[LDA] AgZnGa in P3m1, (11-20)-oriented surface, 5.8-Å-thick slab (remark: doubtful: it includes the strain energy of another functional's geometry): γ_surf = 0.94 J m-2
[HSE06] Zr2Sn in P6_3/mmc, (11-20)-oriented surface, 10.0-Å-thick slab (remark: doubtful: it includes the strain energy of another functional's geometry): γ_surf = 1.46 J m-2
[PBEsol] SrBeAsH in P3m1, (11-20)-oriented surface, 7.9-Å-thick slab: γ_surf = 0.89 J m-2
[r²SCAN+rVV10] Cs2Te3 in Cmc2_1, (101)-oriented surface: γ_surf = 0.28 J m-2